First-principles data

* AgLiB2O4 [P-1]: r2SCAN+rVV10 volume of the conventional unit cell (16 atoms) 160.6 Å³
* CdZnO2 [Pmc21]: SevenNet-0 (machine-learned potential) volume of the conventional unit cell (8 atoms) 116.5 Å³
* SnSi3Ge4 [P3m1]: SevenNet-0 (machine-learned potential) volume of the conventional unit cell 188.5 Å³, number of formula units Z 1, volume per atom 23.56 Å³
* Na2Nb2O3S3 [R3]: PBE volume of the conventional unit cell (hexagonal axes, Z = 3) 512.8 Å³
* NbP [I4_1md]: PBEsol volume of the conventional unit cell 124.5 Å³, number of formula units Z 4
* InAlGa2O6 [R3]: PBE volume of the conventional unit cell (hexagonal axes) 312.0 Å³, number of formula units Z 3
* SbTeO [I4/mmm]: r2SCAN volume of the conventional unit cell (Z = 4) 266.2 Å³
* Al2PbB2O7 [R32]: SevenNet-l3i5 (machine-learned potential) volume of the conventional unit cell (hexagonal axes) 522.5 Å³, number of formula units Z 3, volume per atom 14.51 Å³